Computed values

[r2SCAN] Sc2BiSb (space group P3m1), P3m1 order with 12% unlike pairs: formation enthalpy = -1.00 eV per atom
[r2SCAN] tetragonal AsAu4Ba2Ge3 (space group P-4m2) (remark: metallic, and in good metals electrons carry most of the heat): Pugh ratio (K/G) = 2.71, longitudinal wave speed cL = 3.38 km s⁻¹, transverse sound velocity = 1.68 km s⁻¹, average speed of sound = 1.89 km s⁻¹, θD = 198 K, minimum lattice thermal conductivity = 0.47 W/m-K
[r2SCAN+rVV10 with HSE06 band edges] magnesium bromide (0001) (P-3m1)/lead bromide (001) (Pnma) interface: barrier height for holes going from MgBr2 to PbBr2 = -1.01 eV, barrier height for electrons going from PbBr2 to MgBr2 = 0.942 eV
[r2SCAN] tetragonal Ni4P2Ta (space group P4_2/mnm): absolute value of the nuclear quadrupole coupling constant of nickel = 15.7 MHz, highest-frequency Ni NQR line = 8.30 MHz, principal component of the electric field gradient at the phosphorus site = 0.89 ×10²¹ V/m², phosphorus electric field gradient (EFG) asymmetry parameter = 0.02
[r2SCAN+rVV10] orthorhombic LaTe4Y3 (space group Cmmm): unscreened intraband plasma energy = 5.31 eV, smallest principal Drude plasma energy ħω_p = 5.25 eV, position of the lowest plasmon resonance = 15.73 eV, LSPR quality factor −ε′/ε″ (λ = 633 nm) = 0.57, solar energy absorption of an opaque layer = 44 %, visible light transmittance of a 10 nm film = 76 %
[r2SCAN] Sc2Nb3Al2Si2 (space group Pnma): calculated density = 4.99 g/cm3, decomposition energy (negative if stable) = 65 meV atom⁻¹, cohesive energy per atom = 5.46 eV per atom, density of states at the Fermi level = 0.63 per eV per atom
[r2SCAN+rVV10 shifted to the HSE06 gap] monoclinic Ag2PaRb2Te4 (space group C2/m): n(0) = 2.61, ε∞ = 6.79, refractive index n (λ = 589 nm) = 2.98, static electronic birefringence = 0.195, birefringence at 589 nm = 0.382, photon energy hν at the 1 per micron onset of direct absorption = 2.00 eV
[mBEEF] cubic BaMnO6SbSr (space group F-43m): DOS near EF (about ±0.2 eV) = 0.145 states/eV per atom, spin polarisation near the Fermi level = 100 %, largest local spin magnetic moment μ_spin = 3.727 μB
[r2SCAN] La8In3 (space group C2/m): La 5d partial density of states at the Fermi level per eV per La atom = 1.04, La 4f partial density of states at the Fermi level per eV per La atom = 0.11, In 5s partial density of states at the Fermi level per eV per In atom = 0.019, In 5p partial density of states at the Fermi level per eV per In atom = 0.30
[PET-OMAD-S+D3(BJ) (machine-learned potential)] TlPS2Se2 (space group C2): GH = 12.53 GPa, Hill-averaged Young's modulus = 32.66 GPa, ν (Hill average) = 0.304, vL (polycrystal) = 2.906 km s⁻¹, polycrystalline transverse sound velocity = 1.543 km s⁻¹, Debye temperature from elastic constants = 177.8 K
[r2SCAN+rVV10] NaP15 (space group P-1): electron effective mass at 16° from [110] = 0.56 m_0, electron effective mass at 9° from [10−1] = 1.4 m_0, electron effective mass at 20° from [1−11] = 2.5 m_0
[PET-OMat-S+D3(BJ) (machine-learned potential)] tetragonal O4PbZr (space group I-4m2): lowest optical phonon frequency at Γ (imaginary shown as negative) = 107.9 cm-1, direction-averaged lattice contribution to the thermal conductivity at 300 K = 4.438 W/m-K, lattice thermal conductivity perpendicular to the c axis at 300 K = 5.596 W/m-K, phonon thermal conductivity along the c-axis at 300 K = 2.120 W/m-K, average lattice thermal conductivity of the isotopically pure crystal at 300 K = 4.447 W/m-K
[r2SCAN] FeTh2Se5 (space group C2/c): CBM effective mass = 5.80 m_0
[r2SCAN+rVV10 shifted to the HSE06 gap] monoclinic Ag3CsSe2 (space group C2/m): theoretical energy difference ΔE (absorption onset minus band gap) = 0.09 eV, photon energy hν at the 10 per micron onset of direct absorption = 2.19 eV, linear absorption coefficient (direct transitions, 589 nm) = 7.8 per μm, ideal PCE at 0.5 μm absorber thickness (direct transitions only) = 28.2 %
[r2SCAN+U] LiNbO3-type FeScO3 (space group R3c): average volume per atom = 10.9 Å³/atom
[r2SCAN+rVV10] orthorhombic Ba2InMnSe5 (space group Cmc2_1): B0 = 40 GPa